{"formula": "MgHgO₂", "sg": "P6₃/mmc, #194", "xc": "the study of doping limits (r²SCAN, against HSE06's band edges)", "p-type doping limit relative to the valence band maximum [eV]": -0.04, "n-type doping limit below the conduction band minimum [eV]": -0.53}
{"formula": "Sc₂O₂Se", "sg": "P3̄m1, #164", "xc": "the study of doping limits (r²SCAN, against HSE06's band edges)", "p-type doping limit relative to the valence band maximum [eV]": -0.55, "n-type doping limit below the conduction band minimum [eV]": -0.29}
{"formula": "PbSn₂GeTe₄", "sg": "R3m, #160", "xc": "the study of doping limits (r²SCAN+rVV10, against HSE06's band edges)", "p-type doping limit relative to the valence band maximum [eV]": -0.27, "n-type doping limit below the conduction band minimum [eV]": 0.62}
{"formula": "orthorhombic SiSe₂", "xc": "the study of doping limits (r²SCAN+rVV10, against HSE06's band edges)", "p-type doping limit relative to the valence band maximum [eV]": -1.01}
{"formula": "MgCd₂Se₂S", "sg": "Cmc2₁, #36", "xc": "the study of doping limits (r²SCAN, against HSE06's band edges)", "p-type doping limit relative to the valence band maximum [eV]": -0.02, "n-type doping limit below the conduction band minimum [eV]": -0.63}
{"formula": "cubic In₂Ge₂O₇", "xc": "the study of doping limits (r²SCAN, against HSE06's band edges)", "p-type doping limit relative to the valence band maximum [eV]": 1.54, "n-type doping limit below the conduction band minimum [eV]": -0.88}